formula; symmetry; functional; E_hull [meV/atom]; cohesive energy (E_coh) [eV atom⁻¹]; density [g/cc]; formation energy with SOC [eV atom⁻¹]
RaCd₂Sb₂; P3̄m1, No. 164; r2SCAN+rVV10; 9; 2.61; 6.90; -0.628